DFT results

crystal; symmetry; theory; result
In₅P₃Sb₂; Imm2, #44; GAM; "unit cell volume 613.7 Å³; number of formula units Z 2"
C₂H₇ClN₄O₄S; P1̄, #2; r²SCAN+rVV10; "unit cell volume (38 atoms) 386.5 Å³; volume per atom 10.17 Å³"
Fe₃CoPdNi₇; Pmm2, #25; EAM (force field); "volume of the unit cell 138.1 Å³; number of atoms in the cell 12; volume per atom 11.50 Å³"
CaSb; P6̄2m, #189; r²SCAN+rVV10; "cell volume V 385.7 Å³; number of formula units Z 6"
V₃NiO₈; Cm, #8; HSE06; "cell volume V 271.1 Å³; number of formula units Z 2; volume per atom 11.30 Å³"
CdHgZn₂Se₂S₂; Pm, #6; MACE-MPA-0+D3(BJ) (machine-learned potential); "cell volume 192.6 Å³; number of formula units Z 1; volume per atom 24.07 Å³"
proustite Ag₃AsS₃; -; r²SCAN+rVV10; "unit-cell volume (hexagonal axes, 42 atoms) 877.0 Å³; volume per atom 20.88 Å³"
DyZn₃P₃; P6₃/mmc, #194; r²SCAN; "cell volume V 269.6 Å³; number of atoms in the cell 14"
NaLiSrSiO₄; I4̄, #82; r²SCAN; "unit cell volume 190.7 Å³; number of atoms in the cell 16"
TiTa₃; Immm, #71; r²SCAN; conventional cell volume (Z = 2) 142.6 Å³
Mg₂SiGeO₆; R3, #146; PBEsol; "unit cell volume (hexagonal axes) 278.9 Å³; number of formula units Z 3; volume per atom 9.298 Å³"
SnGeO₄; P4̄2₁m, #113; r²SCAN; "conventional cell volume 127.9 Å³; number of formula units Z 2"